{"formula": "tetragonal ZnSc2GeO6", "sg": "P4/mmm", "xc": "DFT-PBEsol", "unit cell volume (Z = 1) [Å³]": 105.1}
{"formula": "monoclinic AgS2", "sg": "Cc", "xc": "DFT-r2SCAN", "unit cell volume (24 atoms) [Å³]": 520.1}
{"formula": "tetragonal RbF5", "sg": "I41/amd", "xc": "DFT-r2SCAN", "unit cell volume (Z = 4) [Å³]": 387.1}
{"formula": "triclinic InGa2As2Sb", "sg": "P1", "xc": "PET-OMAD-S (machine-learned potential)", "unit cell volume [Å³]": 158.0, "number of atoms in the cell": 6}
{"formula": "trigonal Mo2Al", "sg": "P-3m1", "xc": "EAM (force field)", "unit cell volume (3 atoms) [Å³]": 50.17}
{"formula": "tetragonal BiPOS2", "sg": "P4/nmm", "xc": "BEEF-vdW", "unit cell volume [Å³]": 190.9, "number of atoms in the cell": 10}
{"formula": "triclinic C14H10N4O4", "sg": "P-1", "xc": "r2SCAN+D3(BJ)", "unit cell volume [Å³]": 323.8, "number of atoms in the cell": 32}
{"formula": "TaP", "sg": "P-6m2", "xc": "PET-OMat-S (machine-learned potential)", "unit cell volume [Å³]": 31.87, "number of formula units Z": 1}
{"formula": "LaMn3Si2", "sg": "C2/m", "xc": "DFT-r2SCAN", "unit cell volume [Å³]": 433.2, "number of formula units Z": 4}
{"formula": "orthorhombic Pd3S", "sg": "Cmcm", "xc": "DFT-r2SCAN", "unit cell volume [Å³]": 252.5, "number of atoms in the cell": 16, "volume per atom [Å³]": 15.78}
{"formula": "tetragonal Au2CdSiTe4", "sg": "I-4", "xc": "DFT-r2SCAN", "unit cell volume (Z = 2) [Å³]": 493.8, "volume per atom [Å³]": 30.86}
{"formula": "monoclinic CaAs2", "sg": "P21/m", "xc": "DFT-r2SCAN", "unit cell volume [Å³]": 138.6, "number of atoms in the cell": 6, "volume per atom [Å³]": 23.10}